AgYO2 [P6_3/mmc], n-type conduction | HSE06 + spin-orbit coupling | Seebeck coefficient at 600 K (doping 1e+18 per cm³) -535 μV/K | Seebeck coefficient at 600 K (doping 1e+19 per cm³) -338 μV/K | Seebeck coefficient at 600 K (doping 1e+20 per cm³) -156 μV/K
Zr7Sr2O16 [R-3], n-type conduction | r2SCAN + spin-orbit coupling | Seebeck coefficient at 600 K (doping 1e+18 per cm³) -810 μV/K | Seebeck coefficient at 600 K (doping 1e+19 per cm³) -612 μV/K | Seebeck coefficient at 600 K (doping 1e+20 per cm³) -413 μV/K | Seebeck coefficient at 600 K (doping 1e+21 per cm³) -217 μV/K
Ti3ZrBa4O12 [I4mm], n-type conduction | r2SCAN + spin-orbit coupling | Seebeck coefficient at 600 K (doping 1e+18 per cm³) -625 μV/K | Seebeck coefficient at 600 K (doping 1e+19 per cm³) -428 μV/K | Seebeck coefficient at 600 K (doping 1e+20 per cm³) -239 μV/K | Seebeck coefficient at 600 K (doping 1e+21 per cm³) -104 μV/K
K4GeO4 [P-1], holes | HSE06 + spin-orbit coupling (remark: The holes are so heavy that they may hop rather than move in bands, which the calculation assumes) | Seebeck coefficient at 600 K (doping 1e+18 per cm³) 812 μV/K | Seebeck coefficient at 600 K (doping 1e+19 per cm³) 613 μV/K | Seebeck coefficient at 600 K (doping 1e+20 per cm³) 415 μV/K | Seebeck coefficient at 600 K (doping 1e+21 per cm³) 218 μV/K
BiAlO3 [R3m], electrons | HSE06 + spin-orbit coupling | Seebeck coefficient at 600 K (doping 1e+18 per cm³) -556 μV/K | Seebeck coefficient at 600 K (doping 1e+19 per cm³) -359 μV/K | Seebeck coefficient at 600 K (doping 1e+20 per cm³) -172 μV/K | Seebeck coefficient at 600 K (doping 1e+21 per cm³) -50 μV/K
BiGeTe3 [C2/m], n-type conduction | HSE06 + spin-orbit coupling | Seebeck coefficient at 600 K (doping 1e+18 per cm³) -33 μV/K | Seebeck coefficient at 600 K (doping 1e+19 per cm³) -41 μV/K | Seebeck coefficient at 600 K (doping 1e+20 per cm³) -96 μV/K | Seebeck coefficient at 600 K (doping 1e+21 per cm³) -35 μV/K
WTeO6 [R-3], n-type conduction | HSE06 + spin-orbit coupling | Seebeck coefficient at 600 K (doping 1e+18 per cm³) -610 μV/K | Seebeck coefficient at 600 K (doping 1e+19 per cm³) -412 μV/K | Seebeck coefficient at 600 K (doping 1e+20 per cm³) -221 μV/K | Seebeck coefficient at 600 K (doping 1e+21 per cm³) -75 μV/K
alpha-AuSe, n-type conduction | r2SCAN + spin-orbit coupling (remark: The undoped crystal's own electrons and holes change the coefficient by 10 μV/K or more up to 10²⁰ per cm³ at 300 K, up to 10²¹ at 600 K and up to 10²¹ at 900 K, and the second set's often at heavier doping and lower temperature too. Those values hang on the overlap, and on giving electrons and holes the same relaxation time. r2SCAN can close a real gap. HSE06 gives these bands no gap) | Seebeck coefficient at 600 K (doping 1e+18 per cm³) -12 μV/K | Seebeck coefficient at 600 K (doping 1e+19 per cm³) -13 μV/K | Seebeck coefficient at 600 K (doping 1e+20 per cm³) -14 μV/K | Seebeck coefficient at 600 K (doping 1e+21 per cm³) -31 μV/K
CaBaGeO4 [P2_1/m], holes | r2SCAN + spin-orbit coupling | Seebeck coefficient at 600 K (doping 1e+18 per cm³) 752 μV/K | Seebeck coefficient at 600 K (doping 1e+19 per cm³) 554 μV/K | Seebeck coefficient at 600 K (doping 1e+20 per cm³) 355 μV/K | Seebeck coefficient at 600 K (doping 1e+21 per cm³) 150 μV/K
SnZrTe [P4/nmm], n-type conduction | HSE06 + spin-orbit coupling | Seebeck coefficient at 600 K (doping 1e+18 per cm³) 16 μV/K | Seebeck coefficient at 600 K (doping 1e+19 per cm³) 15 μV/K | Seebeck coefficient at 600 K (doping 1e+21 per cm³) -41 μV/K
hexagonal elpasolite GaNaCs2F6, n-type conduction | r2SCAN + spin-orbit coupling | Seebeck coefficient at 600 K (doping 1e+18 per cm³) -494 μV/K | Seebeck coefficient at 600 K (doping 1e+19 per cm³) -298 μV/K | Seebeck coefficient at 600 K (doping 1e+20 per cm³) -124 μV/K
YScTeO6 [P-31c], holes | r2SCAN + spin-orbit coupling (remark: The holes are so heavy that they may hop rather than move in bands, which the calculation assumes) | Seebeck coefficient at 600 K (doping 1e+18 per cm³) 870 μV/K | Seebeck coefficient at 600 K (doping 1e+19 per cm³) 671 μV/K | Seebeck coefficient at 600 K (doping 1e+20 per cm³) 473 μV/K | Seebeck coefficient at 600 K (doping 1e+21 per cm³) 275 μV/K
TaAgS3 [Cmcm], holes | HSE06 + spin-orbit coupling | Seebeck coefficient at 600 K (doping 1e+18 per cm³) 337 μV/K | Seebeck coefficient at 600 K (doping 1e+19 per cm³) 310 μV/K | Seebeck coefficient at 600 K (doping 1e+20 per cm³) 135 μV/K
AgRb2PS4 [P-1], holes | r2SCAN + spin-orbit coupling | Seebeck coefficient at 600 K (doping 1e+18 per cm³) 746 μV/K | Seebeck coefficient at 600 K (doping 1e+19 per cm³) 548 μV/K | Seebeck coefficient at 600 K (doping 1e+20 per cm³) 350 μV/K | Seebeck coefficient at 600 K (doping 1e+21 per cm³) 155 μV/K
HgNO3I [Pnma], holes | r2SCAN + spin-orbit coupling (remark: The holes are so heavy that they may hop rather than move in bands, which the calculation assumes) | Seebeck coefficient at 600 K (doping 1e+18 per cm³) 800 μV/K | Seebeck coefficient at 600 K (doping 1e+19 per cm³) 601 μV/K | Seebeck coefficient at 600 K (doping 1e+20 per cm³) 403 μV/K | Seebeck coefficient at 600 K (doping 1e+21 per cm³) 206 μV/K
C8H6CdCl2N4 [Cmcm], n-type conduction | HSE06 + spin-orbit coupling | Seebeck coefficient at 600 K (doping 1e+18 per cm³) -734 μV/K | Seebeck coefficient at 600 K (doping 1e+19 per cm³) -536 μV/K | Seebeck coefficient at 600 K (doping 1e+20 per cm³) -337 μV/K | Seebeck coefficient at 600 K (doping 1e+21 per cm³) -132 μV/K
SnGe2Si [I-42d], n-type conduction | HSE06 + spin-orbit coupling | Seebeck coefficient at 600 K (doping 1e+18 per cm³) -594 μV/K | Seebeck coefficient at 600 K (doping 1e+19 per cm³) -397 μV/K | Seebeck coefficient at 600 K (doping 1e+20 per cm³) -212 μV/K | Seebeck coefficient at 600 K (doping 1e+21 per cm³) -82 μV/K
Tl2CS3 [C2/c], n-type conduction | r2SCAN + spin-orbit coupling | Seebeck coefficient at 600 K (doping 1e+18 per cm³) -674 μV/K | Seebeck coefficient at 600 K (doping 1e+19 per cm³) -476 μV/K | Seebeck coefficient at 600 K (doping 1e+20 per cm³) -282 μV/K | Seebeck coefficient at 600 K (doping 1e+21 per cm³) -110 μV/K
Ir3TmB2 [P6/mmm], n-type conduction | r2SCAN + spin-orbit coupling (remark: The undoped crystal's own electrons and holes change the coefficient by 10 μV/K or more up to 10²¹ per cm³ at 300 K, up to 10²¹ at 600 K and up to 10²¹ at 900 K, and the second set's often at heavier doping and lower temperature too. Those values hang on the overlap, and on giving electrons and holes the same relaxation time. r2SCAN can close a real gap. In the DFT code and without spin-orbit coupling, HSE06 gives these bands no gap) | Seebeck coefficient at 600 K (doping 1e+18 per cm³) -21 μV/K | Seebeck coefficient at 600 K (doping 1e+19 per cm³) -21 μV/K | Seebeck coefficient at 600 K (doping 1e+20 per cm³) -21 μV/K | Seebeck coefficient at 600 K (doping 1e+21 per cm³) -21 μV/K
Bi2MgTe4 [R-3m], electrons | HSE06 + spin-orbit coupling | Seebeck coefficient at 600 K (doping 1e+18 per cm³) -262 μV/K | Seebeck coefficient at 600 K (doping 1e+19 per cm³) -241 μV/K | Seebeck coefficient at 600 K (doping 1e+20 per cm³) -101 μV/K
CdI2-type HfS2, n-type conduction | HSE06 + spin-orbit coupling | Seebeck coefficient at 600 K (doping 1e+18 per cm³) -708 μV/K | Seebeck coefficient at 600 K (doping 1e+19 per cm³) -510 μV/K | Seebeck coefficient at 600 K (doping 1e+20 per cm³) -315 μV/K | Seebeck coefficient at 600 K (doping 1e+21 per cm³) -138 μV/K
Cu2CdSiTeSe3 [Cm], holes | r2SCAN + spin-orbit coupling (remark: The undoped crystal's own electrons and holes change the coefficient by 10 μV/K or more up to 10¹⁸ per cm³ at 600 K and up to 10¹⁹ at 900 K, and the second set's often at heavier doping and lower temperature too. Those values, of which some even have their sign reversed, hang on the gap, and on giving electrons and holes the same relaxation time. r2SCAN usually makes a gap too narrow. HSE06 gives these bands a gap of 1.28 eV) | Seebeck coefficient at 600 K (doping 1e+18 per cm³) 632 μV/K | Seebeck coefficient at 600 K (doping 1e+19 per cm³) 448 μV/K | Seebeck coefficient at 600 K (doping 1e+20 per cm³) 269 μV/K | Seebeck coefficient at 600 K (doping 1e+21 per cm³) 132 μV/K
TeSe3O [P1], holes | HSE06 + spin-orbit coupling | Seebeck coefficient at 600 K (doping 1e+18 per cm³) 702 μV/K | Seebeck coefficient at 600 K (doping 1e+19 per cm³) 504 μV/K | Seebeck coefficient at 600 K (doping 1e+20 per cm³) 308 μV/K | Seebeck coefficient at 600 K (doping 1e+21 per cm³) 121 μV/K
TiZrO4 [P1], holes | r2SCAN + spin-orbit coupling | Seebeck coefficient at 600 K (doping 1e+18 per cm³) 739 μV/K | Seebeck coefficient at 600 K (doping 1e+19 per cm³) 541 μV/K | Seebeck coefficient at 600 K (doping 1e+20 per cm³) 344 μV/K | Seebeck coefficient at 600 K (doping 1e+21 per cm³) 165 μV/K
Bi4GeS7 [Cm], holes | HSE06 + spin-orbit coupling | Seebeck coefficient at 600 K (doping 1e+18 per cm³) 447 μV/K | Seebeck coefficient at 600 K (doping 1e+19 per cm³) 464 μV/K | Seebeck coefficient at 600 K (doping 1e+20 per cm³) 272 μV/K | Seebeck coefficient at 600 K (doping 1e+21 per cm³) 91 μV/K
GeO [Pca21], holes | r2SCAN + spin-orbit coupling | Seebeck coefficient at 600 K (doping 1e+18 per cm³) 592 μV/K | Seebeck coefficient at 600 K (doping 1e+19 per cm³) 394 μV/K | Seebeck coefficient at 600 K (doping 1e+20 per cm³) 202 μV/K | Seebeck coefficient at 600 K (doping 1e+21 per cm³) 59 μV/K
CdY2Ge2 [P4/mbm], holes | r2SCAN + spin-orbit coupling (remark: The undoped crystal's own electrons and holes change the coefficient by 10 μV/K or more up to 10²¹ per cm³ at 300 K, up to 10²¹ at 600 K and up to 10²¹ at 900 K, and the second set's often at heavier doping and lower temperature too. Those values, of which some even have their sign reversed, hang on the overlap, and on giving electrons and holes the same relaxation time. r2SCAN can close a real gap. HSE06 gives these bands no gap) | Seebeck coefficient at 600 K (doping 1e+18 per cm³) 1 μV/K | Seebeck coefficient at 600 K (doping 1e+19 per cm³) 1 μV/K | Seebeck coefficient at 600 K (doping 1e+20 per cm³) 1 μV/K | Seebeck coefficient at 600 K (doping 1e+21 per cm³) 3 μV/K
MoO2F2 [Pmc21], electrons | r2SCAN + spin-orbit coupling | Seebeck coefficient at 600 K (doping 1e+18 per cm³) -678 μV/K | Seebeck coefficient at 600 K (doping 1e+19 per cm³) -479 μV/K | Seebeck coefficient at 600 K (doping 1e+20 per cm³) -281 μV/K | Seebeck coefficient at 600 K (doping 1e+21 per cm³) -87 μV/K
BeAs2 [P2_1/c], holes | r2SCAN + spin-orbit coupling (remark: The undoped crystal's own electrons and holes change the coefficient by 10 μV/K or more up to 10¹⁸ per cm³ at 900 K, and the second set's often at heavier doping and lower temperature too. Those values hang on the gap, and on giving electrons and holes the same relaxation time. r2SCAN usually makes a gap too narrow. HSE06 gives these bands a gap of 1.40 eV) | Seebeck coefficient at 600 K (doping 1e+18 per cm³) 570 μV/K | Seebeck coefficient at 600 K (doping 1e+19 per cm³) 372 μV/K | Seebeck coefficient at 600 K (doping 1e+20 per cm³) 182 μV/K | Seebeck coefficient at 600 K (doping 1e+21 per cm³) 54 μV/K
HfScCuS4 [Imma], holes | HSE06 + spin-orbit coupling | Seebeck coefficient at 600 K (doping 1e+18 per cm³) 618 μV/K | Seebeck coefficient at 600 K (doping 1e+19 per cm³) 422 μV/K | Seebeck coefficient at 600 K (doping 1e+20 per cm³) 237 μV/K | Seebeck coefficient at 600 K (doping 1e+21 per cm³) 88 μV/K
Ca2MoO5 [C2], holes | HSE06 + spin-orbit coupling | Seebeck coefficient at 600 K (doping 1e+18 per cm³) 767 μV/K | Seebeck coefficient at 600 K (doping 1e+19 per cm³) 568 μV/K | Seebeck coefficient at 600 K (doping 1e+20 per cm³) 371 μV/K | Seebeck coefficient at 600 K (doping 1e+21 per cm³) 180 μV/K
NbNaS2 [P6_3/mmc], n-type conduction | r2SCAN + spin-orbit coupling (remark: The undoped crystal's own electrons and holes change the coefficient by 10 μV/K or more up to 10¹⁹ per cm³ at 900 K, and the second set's often at heavier doping and lower temperature too. Those values hang on the gap, and on giving electrons and holes the same relaxation time. r2SCAN usually makes a gap too narrow. HSE06 gives these bands a gap of 1.12 eV) | Seebeck coefficient at 600 K (doping 1e+18 per cm³) -688 μV/K | Seebeck coefficient at 600 K (doping 1e+19 per cm³) -494 μV/K | Seebeck coefficient at 600 K (doping 1e+20 per cm³) -299 μV/K | Seebeck coefficient at 600 K (doping 1e+21 per cm³) -122 μV/K